1. triclinic C15H12O7 (space group P-1): r2SCAN+rVV10 nearest-neighbour H–O distance 0.99 angstrom, nearest-neighbour C–H distance 1.08 angstrom, nearest-neighbour C–O distance 1.21 angstrom, first-neighbor distance r(C–C) 1.33 angstrom